delafossite CuGaO2 (R-3m), Pr on Cu's site, in the growth that favours it most
functional: r2SCAN with HSE06 band edges
remark: further charges may be stable
ΔH_f (E_F = E_VBM + E_g/2): 4.10 eV

YPSe₃S (#2), F_Se, 2i, frac. coords. 0.08 0.04 0.73, growth conditions minimizing the defect's E_form
functional: r2SCAN+rVV10 with HSE06 band edges
ΔH_f (E_F = E_VBM + E_g/2): 1.32 eV

Cu₂Ga₂SeS₃ (#5), Hᵢ, in the growth regime where the defect forms most readily
functional: r2SCAN with HSE06 band edges
remark: further charges may be stable
ΔH_f (E_F = E_VBM + E_g/2): 1.97 eV

BaSnSi₃O₉ (#188), K_Ba, in the growth regime where the defect forms most readily
functional: r2SCAN with HSE06 band edges
remark: further charges may be stable
ΔH_f (E_F = E_VBM + E_g/2): 0.27 eV

half-Heusler ScPdSb (F-43m), O on Sb's site, in the growth that favours it most
functional: r2SCAN with HSE06 band edges
ΔH_f (E_F = E_VBM + E_g/2): 4.53 eV

aluminium molybdate (#60), C_O, defect on 8d at 0.02, 0.18, 0.42, under the growth conditions where it forms most easily
functional: r2SCAN with HSE06 band edges
remark: further charges may be stable
ΔH_f (E_F = E_VBM + E_g/2): 5.14 eV

BaGeSiS₄ (#11), V_Ba, in the growth regime where the defect forms most readily
functional: r2SCAN+rVV10 with HSE06 band edges
remark: further charges may be stable
ΔH_f (E_F = E_VBM + E_g/2): 0.92 eV

CaAlTaO5 (C2/c), interstitial H, in the growth that favours it most
functional: r2SCAN with HSE06 band edges
ΔH_f (E_F = E_VBM + E_g/2): 0.37 eV

orthorhombic Sr2Si (Pnma), Li on Sr's site, site 4c at 0.15 0.25 0.58, in the growth that favours it most
functional: r2SCAN with HSE06 band edges
ΔH_f (E_F = E_VBM + E_g/2): 0.65 eV

chalcostibite CuSbS2 (Pnma), Tb on Sb's site, in the growth that favours it most
functional: r2SCAN+rVV10 with HSE06 band edges
ΔH_f (E_F = E_VBM + E_g/2): 0.96 eV

alpha-bismuth tetratitanate, Sn_Bi, in the growth regime where the defect forms most readily
functional: r2SCAN with HSE06 band edges
ΔH_f (E_F = E_VBM + E_g/2): 1.38 eV

InAlP₂ (#122), Mg_In, in the growth regime where the defect forms most readily
functional: r2SCAN with HSE06 band edges
ΔH_f (E_F = E_VBM + E_g/2): 0.34 eV

BiIn2GaS6 (P21/m), F on S's site, site 2e at 0.46 0.25 0.73, in the growth that favours it most
functional: r2SCAN+rVV10 with HSE06 band edges
remark: further charges may be stable
ΔH_f (E_F = E_VBM + E_g/2): 0.38 eV

beta-gallia (#12), Agᵢ, in the growth regime where the defect forms most readily
functional: r2SCAN with HSE06 band edges
ΔH_f (E_F = E_VBM + E_g/2): 3.77 eV

Zn₂BeO₃ (#44), Al_Be, in the growth regime where the defect forms most readily
functional: r2SCAN with HSE06 band edges
remark: further charges may be stable
ΔH_f (E_F = E_VBM + E_g/2): -0.81 eV

SrCuTeF (#129), I_Te, in the growth regime where the defect forms most readily
functional: r2SCAN with HSE06 band edges
ΔH_f (E_F = E_VBM + E_g/2): 1.75 eV

BaSbO2Cl (Cmcm), F on O's site, in the growth that favours it most
functional: r2SCAN with HSE06 band edges
remark: further charges may be stable
ΔH_f (E_F = E_VBM + E_g/2): 1.16 eV

Sr2GaAlSe5 (Cmc21), Fe on Ga's site, in the growth that favours it most
functional: r2SCAN+rVV10 with HSE06 band edges
ΔH_f (E_F = E_VBM + E_g/2): 0.36 eV

Si₂Se (#63), P_Se, in the growth regime where the defect forms most readily
functional: r2SCAN+rVV10 with HSE06 band edges
ΔH_f (E_F = E_VBM + E_g/2): 1.01 eV

tristrontium tungstate (#14), Hᵢ, in the growth regime where the defect forms most readily
functional: r2SCAN with HSE06 band edges
remark: further charges may be stable
ΔH_f (E_F = E_VBM + E_g/2): 0.15 eV

HgCd₂SeS₂ (#36), F_S, in the growth regime where the defect forms most readily
functional: r2SCAN+rVV10 with HSE06 band edges
ΔH_f (E_F = E_VBM + E_g/2): 0.58 eV

K₂Zn(H₂P₂O₇)₂·2H₂O (#2), F_O, 2i, frac. coords. 0.05 0.21 0.77, growth conditions minimizing the defect's E_form
functional: r2SCAN with HSE06 band edges
ΔH_f (E_F = E_VBM + E_g/2): 1.10 eV

LuBi₃O₆ (#148), N_O, Wyckoff position 18f (0.05, 0.2, 0.39), at the chemical potential limit most favorable to the defect
functional: r2SCAN with HSE06 band edges
remark: further charges may be stable
ΔH_f (E_F = E_VBM + E_g/2): 2.55 eV

Zn₂GaPN₄ (#82), V_Zn, equilibrated with the material's decomposition phases, lattice site 2c (0, 0.5, 0.25)
functional: r2SCAN with HSE06 band edges
remark: further charges may be stable
ΔH_f (E_F = E_VBM + E_g/2): 3.32 eV